Within optB88-vdW, tetragonal AuPd2Zn (space group I4/mmm, #139) is found to have a unit cell volume (8 atoms) of 125.4 Å³ and a volume per atom of 15.67 Å³.
orthorhombic GdTiNbN4 (space group Cmc2_1, #36) was studied in r2SCAN, where its conventional cell volume (Z = 4) equals 324.0 Å³.
Within PET-OMat-S (machine-learned potential), In6TeS12 (space group R-3) (remark: doubtful: it relaxed to a cell whose proportions differ from the given one's by over 8%) is found to have a volume of the conventional unit cell (hexagonal axes) of 1467 Å³, a number of atoms in the cell of 57 and a volume per atom of 25.73 Å³.
Within r2SCAN, NaSbS2 (space group R-3m) is found to have a unit cell volume (hexagonal axes) of 273.8 Å³ and a number of atoms in the cell of 12.
monoclinic In4NP3 (space group Cm, #8) was studied in GFN1-xTB (tight binding), where its unit cell volume (16 atoms) equals 386.7 Å³.
orthorhombic Ga2AlSb3 (space group Imm2, #44) was studied in CHGNet 0.3.0 (machine-learned potential), where its cell volume equals 357.7 Å³, its number of formula units Z equals 2 and its volume per atom equals 29.81 Å³.
Within GFN1-xTB (tight binding), tetragonal ordered In0.4Ga0.6P (space group I-4m2, #119) is found to have a unit cell volume of 473.5 Å³ and a number of atoms in the cell of 20.
orthorhombic In4NP2As (space group Pmm2, #25) was studied in OFR2, where its volume of the conventional unit cell (8 atoms) equals 184.9 Å³.
Within rev-vdW-DF2, AlB2-type HfB2 is found to have a volume of the conventional unit cell (Z = 1) of 29.67 Å³.
Within PBEsol, orthorhombic MgY2NiCu (space group Cmmm, #65) is found to have a unit cell volume of 403.3 Å³, a number of formula units Z of 4 and a volume per atom of 20.17 Å³.
monoclinic Co3Cu8 (space group C2/m, #12) was studied in PBEsol, where its unit cell volume equals 243.3 Å³, its number of formula units Z equals 2 and its volume per atom equals 11.06 Å³.
Within r2SCAN, rhombohedral MnFe (space group R-3m, #166) is found to have a cell volume V (hexagonal axes) of 79.20 Å³ and a number of atoms in the cell of 6.
orthorhombic WNbPt2 (space group Cmmm, #65) was studied in SevenNet-l3i5 (machine-learned potential), where its volume of the conventional unit cell (8 atoms) equals 127.5 Å³.
Within r2SCAN, cubic ZrRhCu4 (space group F-43m, #216) is found to have a unit-cell volume of 318.0 Å³, a number of atoms in the cell of 24 and a volume per atom of 13.25 Å³.
triclinic CdHgC4N4Se3S (space group P1, #1) was studied in PBEsol, where its cell volume equals 321.8 Å³ and its number of atoms in the cell equals 14.
Within r2SCAN, rock salt CaO is found to have a unit-cell volume of 110.2 Å³ and a number of atoms in the cell of 8.
CsK2TeH (space group P4/mmm) was studied in LDA, where its unit cell volume equals 155.8 Å³ and its number of atoms in the cell equals 5.
Within r2SCAN, Dy3Rh2Ga9 (space group Immm) is found to have a unit cell volume (Z = 2) of 489.7 Å³ and a volume per atom of 17.49 Å³.
Within r2SCAN, tetragonal Ga3Ge2 (space group P4/mbm, #127) (remark: doubtful) is found to have a cell volume V of 194.0 Å³ and a number of atoms in the cell of 10.
Within PBEsol, rhombohedral Bi2ScAlO6 (space group R3, #146) is found to have a unit cell volume (hexagonal axes) of 367.3 Å³ and a number of atoms in the cell of 30.
Within PBE, TiCo2Be (space group Fm-3m) is found to have a volume of the unit cell (Z = 4) of 174.4 Å³ and a volume per atom of 10.90 Å³.
Within r2SCAN, Sr5La6Nb4O24 (space group C2/c) is found to have a unit cell volume of 2243 Å³ and a number of atoms in the cell of 156.
PtIr (space group Pmmn) was studied in PET-OMAD-S (machine-learned potential), where its unit-cell volume equals 58.08 Å³ and its number of formula units Z equals 2.
Within mBEEF, V2MoFe (space group F-43m) (remark: doubtful) is found to have a cell volume (Z = 4) of 216.1 Å³ and a volume per atom of 13.50 Å³.
Within r2SCAN+U, tetragonal Ba2FeO4 (space group I4/mmm, #139) is found to have a cell volume V of 210.7 Å³ and a number of formula units Z of 2.
Within MACE-MPA-0 (machine-learned potential), cubic Ti3AlB (space group Pm-3m, #221) is found to have a volume of the conventional unit cell (Z = 1) of 75.53 Å³.
inverse perovskite Sr3GeO (space group Pnma, #62) was studied in r2SCAN, where its volume of the conventional unit cell equals 515.8 Å³ and its number of atoms in the cell equals 20.
Within r2SCAN, orthorhombic Sr2Au2Sn (space group Immm, #71) is found to have a unit-cell volume of 274.6 Å³ and a number of formula units Z of 2.
cubic BaSrZr2O6 (space group Fm-3m, #225) was studied in rigid-ion Morse (force field), where its unit cell volume equals 583.4 Å³ and its number of atoms in the cell equals 40.
monoclinic KNaLi4Ag2I8 (space group Cm, #8) was studied in PET-MAD-S 1.6 (machine-learned potential), where its volume of the unit cell equals 1185 Å³ and its number of formula units Z equals 2.
rhombohedral NpOCl (space group R-3m, #166) was studied in r2SCAN+rVV10, where its cell volume (hexagonal axes) equals 380.5 Å³ and its number of formula units Z equals 6.
orthorhombic Ti3Ir2NiAl2Si (space group Amm2, #38) was studied in PBEsol, where its volume of the unit cell (18 atoms) equals 255.6 Å³ and its volume per atom equals 14.20 Å³.